Calculated properties

Formula & Space group & Case & Functional & Remark & Result & measured \\
\hline
SrMnO₃ & C2/m & - & DFT-HSE06 & - & sizes of the largest moments within atomic spheres (Mn) 2.57 μB & SrMnO3 (cubic, Pm-3m): ordered moment 2.6 μB (for Mn, 77 K) \\
GaRhMoO₆ & P4₂nm & - & r2SCAN shifted to the HSE06 gap & - & refractive index at 589 nm (across c) 3.45; refractive index at 589 nm (along c) 3.44 & - \\
Y6Bi2SbTe3 & C2/m & - & r2SCAN+rVV10 & - & states at the Fermi level per eV per atom of its element (Te 5p) 0.072 & - \\
NpTeCl9 & P-1 & - & r2SCAN+rVV10 & - & field gradient's asymmetry (Te) 0.04 & - \\
amorphous Ge21In15Te64 & - & - & r2SCAN+rVV10 & a learned potential made the glass & harmonic heat capacity (100 K) 0.177 J/(g K); harmonic heat capacity (150 K) 0.197 J/(g K); harmonic heat capacity (200 K) 0.206 J/(g K); harmonic heat capacity (250 K) 0.210 J/(g K); harmonic heat capacity (300 K) 0.213 J/(g K); harmonic heat capacity (400 K) 0.215 J/(g K) & - \\
Ba6IrAgAu2 & R3 & - & DFT-r2SCAN & - & field gradient Vzz (Ag) -1.41 ×10²¹ V/m²; field gradient's asymmetry (Ag) 0.00 & - \\
MgBe₂P₂ & P-3m1 & - & r2SCAN+rVV10 & - & computed least direct gap 3.10 eV & - \\
monoclinic HfO₂ & P2₁/c & Mg_Hf–La_Hf & DFT-HSE06 & the host may rearrange around La_Hf–Mg_Hf(0); the host may rearrange around La_Hf–Mg_Hf(-1) & transition level above valence band (0/-1) 0.88 eV; transition level below conduction band (0/-1) 4.81 eV & - \\
MgTiTa & P4/nmm & - & DFT-r2SCAN & - & mean Bader charge (Mg) 0.63 e; mean Bader charge (Ti) 0.45 e; mean Bader charge (Ta) -1.08 e & - \\
HfNi on amorphous ZrO2 & - & - & DFT-r2SCAN & a learned potential made the glass & work function of the parted electrode 3.729 eV; unrelaxed work of separation 3.710 J/m² & - \\
VTe₅ & Cmcm & - & r2SCAN+rVV10 & - & work of adhesion to MgO(001) by r2SCAN+rVV10 0.23 J/m²; energy of the interface with MgO(001) by r2SCAN+rVV10 1.18 J/m² & - \\
C₁₄H₁₄O₂Se & P-1 & - & r2SCAN+rVV10 & - & electrons per atom (filled shells, Se 4p) 3.9; band centre from the valence band top (filled shells, Se 4p) -2.76 eV & - \\
Zn₂Al₅ & C2/c & - & DFT-r2SCAN & - & unscreened plasma energy of free electrons 9.74 eV; least unscreened plasma energy over polarisations 9.41 eV; lowest plasmon 15.13 eV; plasmonic quality −ε1/ε2 at 633 nm 1.6; sunlight absorbed by an opaque piece 12 %; daylight through a 10 nm film 7 % & - \\
SrIrSi & P4/nmm & - & r2SCAN+rVV10 & - & exfoliation energy 54.1 meV/Å²; exfoliation energy 151 meV/atom; layer states at Fermi level 0.84 per eV per atom; layer work function 2.69 eV; layer thickness between outermost nuclei 5.24 Å & - \\
Cr₂ZnN & R3m & - & DFT-r2SCAN & - & resistivity times mean free path along worst axis 159 ×10⁻¹⁶ Ω m² & - \\
ZnV₂S₄ & Ima2 & - & DFT-r2SCAN & - & hole mass (along a) 4.5 m_e; hole mass (along c) 4.6 m_e; hole mass (along b) 13 m_e & - \\